BiSbTe (space group #62), conduction electrons by HSE06 + SOC => highest power factor over relaxation time (300 K) 12 ×10¹⁰ W/(m K² s), highest power factor over relaxation time (600 K) 35 ×10¹⁰ W/(m K² s), highest power factor over relaxation time (900 K) 57 ×10¹⁰ W/(m K² s)
chalcopyrite magnesium silicon arsenide (space group #122), holes in the valence band by r²SCAN + SOC => highest power factor over relaxation time (300 K) 16 ×10¹⁰ W/(m K² s), highest power factor over relaxation time (600 K) 42 ×10¹⁰ W/(m K² s), highest power factor over relaxation time (900 K) 59 ×10¹⁰ W/(m K² s)